First-principles data

* Ba₅Sr₂Mg (Pmc2₁): r²SCAN (remark: metallic, and in good metals electrons carry most of the heat) bulk/shear modulus ratio 1.59, longitudinal acoustic velocity 2.37 km/s, sound velocity vT (shear mode) 1.39 km/s, average sound velocity 1.54 km/s, Debye temperature (ΘD) 118 K, κL,min 0.19 W/mK
* BaCoS₂ (P-1): r²SCAN bulk/shear modulus ratio 2.19, longitudinal acoustic velocity 4.29 km/s, sound velocity vT (shear mode) 2.29 km/s, average sound velocity 2.55 km/s, Debye temperature (ΘD) 267 K, κL,min 0.61 W/mK
* CeCr₂Al₂₀ (Fd-3m): r²SCAN (remark: metallic, and in good metals electrons carry most of the heat) bulk/shear modulus ratio 1.40, longitudinal acoustic velocity 7.21 km/s, sound velocity vT (shear mode) 4.36 km/s, average sound velocity 4.82 km/s, Debye temperature (ΘD) 568 K, κL,min 1.4 W/mK
* Fe₂GeP (P2₁/c): r²SCAN (remark: metallic, and in good metals electrons carry most of the heat) bulk/shear modulus ratio 1.47, longitudinal acoustic velocity 6.21 km/s, sound velocity vT (shear mode) 3.71 km/s, average sound velocity 4.10 km/s, Debye temperature (ΘD) 527 K, κL,min 1.4 W/mK
* AgW(PO₄)₂ (C2/m): r2SCAN+U bulk/shear modulus ratio 1.56, longitudinal acoustic velocity 4.01 km/s, sound velocity vT (shear mode) 2.35 km/s, average sound velocity 2.61 km/s, Debye temperature (ΘD) 320 K, κL,min 0.82 W/mK
* Sr₂Ir₂Zn (Immm): r²SCAN (remark: metallic, and in good metals electrons carry most of the heat) bulk/shear modulus ratio 2.40, longitudinal acoustic velocity 3.72 km/s, sound velocity vT (shear mode) 1.93 km/s, average sound velocity 2.16 km/s, Debye temperature (ΘD) 227 K, κL,min 0.52 W/mK
* CaMnN₂ (Pnma): r²SCAN (remark: metallic, and in good metals electrons carry most of the heat) bulk/shear modulus ratio 1.77, longitudinal acoustic velocity 6.40 km/s, sound velocity vT (shear mode) 3.63 km/s, average sound velocity 4.04 km/s, Debye temperature (ΘD) 515 K, κL,min 1.4 W/mK
* C₁₆H₁₄BN₆Tl (P2₁): r2SCAN+rVV10 bulk/shear modulus ratio 3.52, longitudinal acoustic velocity 2.89 km/s, sound velocity vT (shear mode) 1.31 km/s, average sound velocity 1.48 km/s, Debye temperature (ΘD) 202 K, κL,min 0.65 W/mK
* Zr₄AuGe (P4/mcc): r²SCAN (remark: metallic, and in good metals electrons carry most of the heat) bulk/shear modulus ratio 2.48, longitudinal acoustic velocity 4.71 km/s, sound velocity vT (shear mode) 2.41 km/s, average sound velocity 2.70 km/s, Debye temperature (ΘD) 293 K, κL,min 0.70 W/mK
* Pd₇SnBi₂P₂ (I4/mmm): r²SCAN (remark: metallic, and in good metals electrons carry most of the heat) bulk/shear modulus ratio 3.22, longitudinal acoustic velocity 4.13 km/s, sound velocity vT (shear mode) 1.93 km/s, average sound velocity 2.18 km/s, Debye temperature (ΘD) 242 K, κL,min 0.62 W/mK
* Sc4RuIn3 (P4/mmm): r²SCAN (remark: metallic, and in good metals electrons carry most of the heat) bulk/shear modulus ratio 2.16, longitudinal acoustic velocity 4.67 km/s, sound velocity vT (shear mode) 2.50 km/s, average sound velocity 2.79 km/s, Debye temperature (ΘD) 302 K, κL,min 0.71 W/mK
* Cu3Fe4V6O24 (P1): r2SCAN+U bulk/shear modulus ratio 2.25, longitudinal acoustic velocity 6.34 km/s, sound velocity vT (shear mode) 3.35 km/s, average sound velocity 3.75 km/s, Debye temperature (ΘD) 482 K, κL,min 1.4 W/mK